First-principles data

| formula | space group | theory | remark | result |
|---|---|---|---|---|
| In2Ga2AlP5 | Imm2 | PET-OMat-S (machine-learned potential) | - | volume of the unit cell 459.4 Å³; number of atoms in the cell 20 |
| Bi₃(TeO₆)(BO₃) | No. 173 | r2SCAN | - | volume of the unit cell (Z = 2) 393.4 Å³ |
| Au₃Ag₃In₂ | No. 156 | PBEsol | - | volume of the unit cell 149.1 Å³; number of atoms in the cell 8; volume per atom 18.64 Å³ |
| KBi2 | I41/amd | PET-MAD-S 1.6 (machine-learned potential) | doubtful: it relaxed to a cell whose proportions differ from the given one's by over 8% | volume of the unit cell 430.7 Å³; number of atoms in the cell 12 |
| beta′-AgZn | Pm-3m | PET-OMat-S (machine-learned potential) | - | volume of the unit cell 32.29 Å³; number of formula units Z 1 |
| BaAgP₃ | No. 19 | r2SCAN | - | volume of the unit cell (20 atoms) 468.8 Å³ |
| layered double perovskite Cs₄CdBi₂Cl₁₂ | - | HSE06 | - | volume of the unit cell (hexagonal axes) 1953 Å³; number of atoms in the cell 57 |
| Li₂CdTiO₄ | No. 121 | HSE06 | - | volume of the unit cell 191.7 Å³; number of formula units Z 2 |
| indium(I) bromide | No. 63 | r2SCAN+rVV10 | - | volume of the unit cell 248.9 Å³; number of formula units Z 4 |
| Li4CrFe3O8 | P2/m | rigid-ion Morse (force field) | - | volume of the unit cell (16 atoms) 137.8 Å³; volume per atom 8.611 Å³ |
| Cu3In3N2Bi2 | P4mm | PET-OMat-S (machine-learned potential) | - | volume of the unit cell 197.9 Å³; number of formula units Z 1; volume per atom 19.79 Å³ |
| MoRe₂Se₄ | No. 1 | PBEsol | - | volume of the unit cell (14 atoms) 289.6 Å³ |
| manganese | No. 225 | PET-OMAD-S (machine-learned potential) | - | volume of the unit cell (4 atoms) 41.47 Å³; volume per atom 10.37 Å³ |
| Bi2Se2S | R-3m | r2SCAN+rVV10 | - | volume of the unit cell (hexagonal axes) 420.9 Å³; number of formula units Z 3; volume per atom 28.06 Å³ |
| La₂PSe | No. 166 | r2SCAN | - | volume of the unit cell (hexagonal axes) 338.4 Å³; number of atoms in the cell 12; volume per atom 28.20 Å³ |
| CaNb₄O₆ | No. 123 | HSE06 | - | volume of the unit cell (11 atoms) 137.2 Å³; volume per atom 12.47 Å³ |
| hR24-tungsten triboride | No. 166 | HSE06 | - | volume of the unit cell (hexagonal axes) 217.6 Å³; number of formula units Z 6 |
| MoRhCu₂ | No. 123 | PET-MAD-S 1.6 (machine-learned potential) | - | volume of the unit cell 53.65 Å³; number of atoms in the cell 4 |
| Rb₃Bi₂As | No. 15 | r2SCAN+rVV10 | - | volume of the unit cell 992.2 Å³; number of atoms in the cell 24 |
| Ti6Nb2N | P-3m1 | r2SCAN | - | volume of the unit cell 144.8 Å³; number of formula units Z 1; volume per atom 16.09 Å³ |
| CsRbGe₂Cl₆ | No. 6 | PET-MAD-S 1.6 (machine-learned potential) | - | volume of the unit cell 330.0 Å³; number of formula units Z 1 |
| Ta2WMo | P4/mmm | HSE06 | - | volume of the unit cell (4 atoms) 66.45 Å³ |
| cubic europium titanate | - | r2SCAN | - | volume of the unit cell 59.30 Å³; number of formula units Z 1 |
| Sr₂Ni₂Ru₂Si₃Ge | No. 5 | PET-OMat-S (machine-learned potential) | - | volume of the unit cell (20 atoms) 357.7 Å³; volume per atom 17.88 Å³ |